{"formula": "C32H32ClN4O4Ru2", "sg": "I-4", "xc": "r²SCAN+rVV10", "first-order pressure coefficient of the electronic gap [meV/GPa]": -6.6, "theoretical change in band gap per unit volumetric strain [eV]": 0.11, "theoretical direct-gap volume deformation potential aV [eV]": 0.11, "bulk modulus [GPa]": 16.5}
{"formula": "Y4Ru3Ni", "case": "slab model of the (100) surface, ~7 Å slab cut parallel to {110} of the cubic parent structure, with Pt occupying the outermost Ni sites", "xc": "r2SCAN", "DOS within ~0.2 eV of EF [states/eV per atom]": 0.927}
{"formula": "Zn7S3Te4", "sg": "Imm2", "xc": "r2SCAN", "lowest zone-center optical phonon frequency (negative if imaginary) [cm^-1]": 38.11}
{"formula": "NiPt5Te12", "sg": "C2/m", "xc": "r²SCAN+rVV10", "average Bader charge of Ni [e]": 0.13, "average Bader charge of Pt [e]": -0.44, "average Bader charge of Te [e]": 0.17}
{"formula": "Al4NAs2Bi", "sg": "I-4", "xc": "SevenNet-l3i5 (machine-learned potential)", "lowest zone-center optical phonon frequency (negative if imaginary) [cm^-1]": 72.92}
{"formula": "BaAg2SnSeS3", "sg": "P1", "xc": "HSE06+SOC", "intrinsic σ/τ along the most conductive axis at 600 K [×10¹⁸ per Ω m s]": 2.8e-05, "intrinsic σ/τ along the most conductive axis at 900 K [×10¹⁸ per Ω m s]": 0.0025, "relaxation-time-normalized conductivity at 600 K (undoped, second-highest principal value) [×10¹⁸ per Ω m s]": 2.2e-05, "relaxation-time-normalized conductivity at 900 K (undoped, second-highest principal value) [×10¹⁸ per Ω m s]": 0.0020, "undoped electrical conductivity normalised by relaxation time τ (third principal axis, 600 K) [×10¹⁸ per Ω m s]": 1.3e-05, "undoped electrical conductivity normalised by relaxation time τ (third principal axis, 900 K) [×10¹⁸ per Ω m s]": 0.0012}
{"formula": "HgP2", "sg": "R3m", "case": "(0001) surface plane, Hg-terminated, with P beneath, from the bulk band edges", "xc": "r²SCAN+rVV10", "valence band maximum below the vacuum level [eV]": 5.28}
{"formula": "Sc6Mg7", "sg": "R-3m", "xc": "r2SCAN", "unscreened Drude ħω_p [eV]": 3.12, "minimum principal-axis bare plasma energy ħω_p,min [eV]": 2.58, "lowest plasmon frequency [eV]": 11.84, "localized surface plasmon resonance quality factor −ε1/ε2 at 633 nm": 0.45, "solar absorptance of an opaque sample [%]": 38, "visible light transmittance of a 10 nm film [%]": 40}
{"formula": "K2LiPu3O12", "sg": "R-3m", "xc": "r2SCAN", "magnetisation μ0M [T]": 0.039}
{"formula": "BaSr2F6", "sg": "I4/mmm", "case": "at 300 K", "xc": "r2SCAN", "lattice thermal conductivity [W/(m·K)]": 5.6, "isotopically pure κph [W/(m·K)]": 5.6, "lattice thermal conductivity at a grain size of 100 nm [W/(m·K)]": 3.8, "lattice contribution to the thermal diffusivity [mm²/s]": 2.6, "isochoric volumetric heat capacity [MJ/(m³ K)]": 2.19, "heat-capacity-weighted phonon–phonon linewidth in per cent of frequency": 2.7}
{"formula": "Rb2Na2BaF7", "sg": "C2/m", "xc": "r2SCAN", "b-axis hole mass mh,b [mₑ]": 4.8, "effective mass of holes in the c direction [mₑ]": 5.5}
{"formula": "SrCaSi", "sg": "Pnma", "xc": "r2SCAN", "mass-specific isochoric heat capacity at 298 K [kJ/(kg K)]": 0.456}
{"formula": "V2Pd3", "sg": "I4/mmm", "xc": "r2SCAN", "shear modulus of elasticity [GPa]": 69.2, "E [GPa]": 181, "Poisson's ratio": 0.31, "density [g/cm^3]": 9.62, "bulk modulus [GPa]": 156, "A^U": 1.6}
{"formula": "AgAlSiSe4", "sg": "I-4", "case": "at 600 K", "xc": "r²SCAN+rVV10", "median mean free path of heat carriers [nm]": 23, "v_median of heat-carrying phonons [km s⁻¹]": 1.8, "median heat-carrier lifetime [ps]": 11}
{"formula": "YbPt5", "sg": "P6/mmm", "case": "uniaxial [0001] strain of +2.4%, laterally clamped", "xc": "r2SCAN", "longitudinal stress in uniaxial tension (+) or compression (−) [GPa]": 8.827}
{"formula": "ordered Hf0.5Zr0.5RhBi", "sg": "Pm", "xc": "r2SCAN", "occupation n_6s per Bi atom": 1.6, "DOS-weighted average of E − E_VBM over occupied Bi 6s states [eV]": -11.55, "occupation n_6p per Bi atom": 3.5, "DOS-weighted average of E − E_VBM over occupied Bi 6p states [eV]": -3.34}